[r2SCAN+rVV10] ScC2O3 (P-1, no. 2): cell volume (12 atoms) = 145.7 Å³
[DFT-HSE06] SrMgIn2 (Fm-3m): cell volume (Z = 4) = 443.3 Å³
[SevenNet-0 (machine-learned potential)] Zr2NiS4 (Cm): cell volume (Z = 2) = 273.8 Å³, volume per atom = 19.56 Å³
[DFT-r2SCAN] Sc2NbVSi2 (P-4m2, no. 115): cell volume = 105.6 Å³, number of atoms in the cell = 6, volume per atom = 17.60 Å³
[PET-OMat-S+D3(BJ) (machine-learned potential)] Al3P2As (Pmm2, no. 25): cell volume = 252.5 Å³, number of atoms in the cell = 12
[TM] Rb2Li2SnO4 (C2/m): cell volume (18 atoms) = 244.5 Å³
[PET-OMAD-S (machine-learned potential)] InBP2 (P-4m2, no. 115): cell volume = 70.11 Å³, number of formula units Z = 1, volume per atom = 17.53 Å³
[DFT-PBE] BaPbSn2O6 (P4/mmm, no. 123): cell volume = 142.5 Å³, number of atoms in the cell = 10
[DFT-HSE06] Cu3InGa2Te6 (Cm, no. 8): cell volume = 688.9 Å³, number of atoms in the cell = 24
[PET-OMAD-S (machine-learned potential)] HfCu (R-3m, no. 166): cell volume (hexagonal axes) = 102.4 Å³, number of formula units Z = 3, volume per atom = 17.06 Å³
[HSE12s] Ga5N4As (I-4m2, no. 119): cell volume = 261.8 Å³, number of formula units Z = 2
[DFT-PBEsol] O3-LiNiO2: cell volume (hexagonal axes) = 98.98 Å³, number of atoms in the cell = 12
[DFT-r2SCAN] Ba2ScHO3 (I4mm, no. 107): cell volume = 234.4 Å³, number of atoms in the cell = 14
[DFT (LDA)] wurtzite InAs (P6_3mc, no. 186): cell volume (Z = 2) = 109.4 Å³
[EAM (force field)] TaMo5 (C2/m): cell volume = 191.3 Å³, number of formula units Z = 2, volume per atom = 15.94 Å³
[PBE+U] Mg2CoGe2O7 (P-42_1m, no. 113): cell volume = 312.0 Å³, number of formula units Z = 2
[DFT-HSE06] ScAlCO (R-3m, no. 166): cell volume (hexagonal axes, 24 atoms) = 277.2 Å³
[DFT (LDA)] PoSe2 (C2/m, no. 12) (remark: doubtful: it relaxed to a cell whose proportions differ from the given one's by over 8%): cell volume = 161.8 Å³, number of atoms in the cell = 6
[DFT-r2SCAN] Fe3Pd5 (Cmmm, no. 65): cell volume (Z = 2) = 225.1 Å³
[PET-OMat-S (machine-learned potential)] PtIn4 (Pm-3m, no. 221): cell volume (5 atoms) = 143.7 Å³
[DFT-r2SCAN] Ta3GaSi5 (C2, no. 5): cell volume = 264.6 Å³, number of atoms in the cell = 18, volume per atom = 14.70 Å³
[DFT-r2SCAN] Ru2O2F5 (P-1): cell volume (Z = 4) = 496.8 Å³
[vdW-DF2] SrAgAl (P-62m, no. 189): cell volume = 246.6 Å³, number of formula units Z = 3
[DFT-PBEsol] Ni3Sn (P63/mmc): cell volume = 99.37 Å³, number of formula units Z = 2